Simulation summary

HSE06 run on Ge substituting for Si at the NiSi(101)/Si(111) interface, incorporated dose: 1.95x10^14 at/cm2 (remark: an idealized interface; the same calculation in r2SCAN failed its lab check) finished: electron Schottky barrier height = 0.52 eV, Φ_Bp = 0.64 eV
r2SCAN+rVV10 with HSE06 band edges run on rhombohedral Sb(0001) on top of tetragonal HgI₂(001) (remark: this method failed a lab check: a barrier's change between two metals on one substrate) finished: Φ_Bn = 0.104 eV, Φ_Bp = 1.67 eV
r2SCAN with HSE06 band edges run on Nb₂AlC/O-terminated diamond(100) interface (remark: this method failed its lab check) finished: Φ_Bn = 3.51 eV, Φ_Bp = 1.79 eV
r2SCAN+rVV10 with HSE06 band edges run on monolayer PtS2 on TiC(100) (remark: this method failed a lab check: a barrier's change between two contacts, against spectra) finished: Φ_Bn = 0.695 eV, Φ_Bp = 1.96 eV
r2SCAN+rVV10 with HSE06 band edges run on β′-TaRu(101) on top of trigonal Hf₂N₂S(0001) (remark: this method failed a lab check: a barrier's change between two metals on one substrate) finished: Φ_Bn = 0.0292 eV, Φ_Bp = 1.72 eV
r2SCAN+rVV10 with HSE06 band edges run on fluorite-type NiSi₂(111) on top of monoclinic Ba₃As₁₄(010) (remark: this method failed a lab check: a barrier's change between two metals on one substrate) finished: Φ_Bn = 0.78 eV, Φ_Bp = 0.97 eV
r2SCAN with HSE06 band edges run on LaIr₅/CdZnTe₂(110) interface (remark: this method failed its lab check) finished: Φ_Bn = 0.26 eV, Φ_Bp = 1.22 eV
r2SCAN+rVV10 with HSE06 band edges run on cubic PtAl(100) on top of orthorhombic Ta₃I₇(001) (remark: this method failed a lab check: a barrier's change between two metals on one substrate) finished: Φ_Bn = 0.40 eV, Φ_Bp = 0.84 eV